Q: What does DFT (PBEsol) give for Sn₂Pb₃Se₅ (space group #166)?
A: The atomic volume is 27.5 A^3/atom.

Q: What does DFT (LDA) give for Ni₇Re (space group #187)?
A: The atomic volume is 10.5 A^3/atom.

Task: estimate the DFT (r2SCAN) result for Mg₄K₂Cs₂SbAs₃ (space group #107).
Answer: atomic volume 30.9 A^3/atom

Q: What does r²SCAN+rVV10 give for C₄H₁₄N₁₆O₂ (space group #2)?
A: The atomic volume is 8.6 A^3/atom.

Task: estimate the DFT (r2SCAN) result for Mn2TlAs2 (space group I4/mmm).
Answer: atomic volume 22.2 A^3/atom

Task: estimate the DFT (r2SCAN) result for Ni₄CaSi₂ (space group #140).
Answer: atomic volume 13.3 A^3/atom

Q: What does DFT (PBEsol) give for Ba2CuAl (space group R3m)?
A: The atomic volume is 37.3 A^3/atom.

Task: estimate the PET-OMat-S (machine-learned potential) result for Fe₆C₃N₂ (space group #166) (under 4 GPa).
Answer: atomic volume 9.3 A^3/atom